DFT results

* KTm₂Cu₃Se₅ in #63: r2SCAN+rVV10 (remark: 4f moments left out) net moment 0.00 μB/atom
* Fe₂AuAl in #139: r²SCAN net moment 1.35 μB/atom
* Nd₂O₃ in #12: HSE net moment 0.00 μB/atom
* KTl₃U₂Te₆ in #12: r2SCAN+rVV10 net moment 0.00 μB/atom
* Mg₃NTe₂ in #25: r2SCAN+rVV10 net moment 0.00 μB/atom
* Ru₄Zn₂Si₃ in #166: r²SCAN net moment 0.00 μB/atom
* Ba₂Ti₅O₉ in #25: r2SCAN+U net moment 0.00 μB/atom
* CrIr3 in Pm-3m: GGA-PBEsol net moment 0.28 μB/atom
* AmO2 in I41/amd: PBEsol+SOC net moment 1.54 μB/atom
* GdOsIrSi2 in I-4m2: r²SCAN net moment 0.00 μB/atom
* BaMnN₂ in #64: r²SCAN net moment 0.00 μB/atom
* Cs₂PtF₆ in #164: r²SCAN net moment 0.00 μB/atom
* La₄NiAl in #216: r²SCAN net moment 0.15 μB/atom
* (VO)2P2O7 in Pbcn: r2SCAN+U net moment 0.00 μB/atom
* Fe₅CoNi in #8, ε_biax = -3% in the (100) plane: GAM net moment 2.39 μB/atom
* Ba₂CrUO₆ in #225: r2SCAN+U net moment 0.00 μB/atom
* BaRuPtO₆ in #163: GGA-PBEsol net moment 0.22 μB/atom
* Ag2Au3 in P4/m: r²SCAN net moment 0.00 μB/atom
* V₁₁MnCN₅H₂ in #8: r²SCAN (remark: the magnetic order is undecided) net moment 0.12 μB/atom
* Ta₄Ge in #3: r²SCAN net moment 0.00 μB/atom
* weberite-type La₃NbO₇ in #62: r²SCAN net moment 0.00 μB/atom
* Al₂MoO₆ in #5: r²SCAN net moment 0.00 μB/atom
* Ca₂Cu₂Ga in #71: GGA-PBEsol net moment 0.00 μB/atom
* Co₃Pd in #194: r²SCAN net moment 1.50 μB/atom